[r2SCAN] MgAg₂SiSe₄ (space group Pmn2₁): cell volume V = 401.5 Å³, number of atoms in the cell = 16